DFT results

compound, space group, theory, highest phonon frequency [cm-1], mean phonon frequency [cm-1], Debye temperature of the mean phonon frequency [K], widest phonon gap [cm-1], zero point energy [meV/atom], isochoric specific heat at 298 K [J/(g K)]
Ca2MoO4, Pbca, r2SCAN+U, 741, 327, 628, 35, 60.9, 0.581